| Compound | Symmetry | Functional | Predicted Ce³⁺ 5d level position below the host CBM [eV] |
|---|---|---|---|
| KGdF4 | Pnma | PBEsol, at the ground state's structure | 0.56 |
| orthorhombic yttrium orthoaluminate | - | r2SCAN+U, at the ground state's structure | 0.66 |
| Ca3(BO3)2 | R-3c | r2SCAN+U, at the ground state's structure | 1.33 |
| SrLuMgGa2S6F | #149 | r2SCAN+U, at the ground state's structure | 0.36 |